Computed values

Task: estimate the r2SCAN with spin–orbit coupling result for holes in the valence band of Hg2ZnS3 [P3m1] (remark: The undoped crystal's own electrons and holes change the coefficient by 10 μV/K or more up to 10¹⁹ per cm³ at 600 K and up to 10¹⁹ at 900 K, and the second set's often at heavier doping and lower temperature too. Those values, of which some even have their sign reversed, hang on the gap, and on giving electrons and holes the same relaxation time. r2SCAN usually makes a gap too narrow. HSE06 gives these bands a gap of 0.97 eV).
Answer: Seebeck coefficient at 600 K (doping 1e+19 per cm³) 416 μV/K, Seebeck coefficient at 600 K (doping 1e+20 per cm³) 247 μV/K and Seebeck coefficient at 600 K (doping 1e+21 per cm³) 84 μV/K

Q: What does r2SCAN+rVV10 with HSE06 band edges give for the cubic VN(100)/vacancy-ordered double perovskite Cs2ZrCl6(100) contact (remark: this method failed a lab check: a barrier's change between two metals on one substrate)?
A: The electron barrier is 1.47 eV and the hole barrier is 3.45 eV.

Q: What does HSE06 hybrid DFT give for LiHgSBr [Pmma]?
A: The theoretical least direct gap is 3.78 eV, the theoretical band gap with spin-orbit coupling is 3.71 eV and the theoretical least direct gap with spin-orbit coupling is 3.71 eV.

Task: estimate the r2SCAN with HSE06 band edges result for a potassium-on-sodium antisite defect in KNaS [Pnma] (defect formation energy minimized over growth conditions).
Answer: formation energy with Fermi level in mid gap 0.34 eV